Computed values

According to r2SCAN, NiPd₂Pt (space group #99) has a C11 of 330 GPa, a C12 of 123 GPa, a C13 of 174 GPa, a C33 of 262 GPa, a C44 of 106 GPa and a C66 of 64.9 GPa.
At the r2SCAN level, AuMg₂Zn (space group #11) shows a real part of the relative permittivity at 633 nm of -16 and an imaginary part of the relative permittivity at 633 nm of 18.
At the PBEsol level, alpha-AgGaO2 (space group R-3m) (+0.75% biaxial strain in the (0001) plane) shows a strain energy E_s of 1.046 meV per atom and an average in-plane normal stress (+ tensile, − compressive) of 2.184 GPa.
According to r²SCAN+rVV10, Cu2AuAsS4 (space group I-42m) has a net spin moment of 0.00 μ_B/atom.